DFT results

KHBr2(100) slab (space group #140), 10.9 Å film; DFT (PBEsol); surface ionization potential 6.9 eV
SnCdTl2Te4 (space group #121); r2SCAN+rVV10; average atomic basin volume of thallium from Bader analysis 29.5 Å3; average atomic basin volume of cadmium from Bader analysis 22.1 Å3; average atomic basin volume of tin from Bader analysis 23.5 Å3; average atomic basin volume of tellurium from Bader analysis 39.2 Å3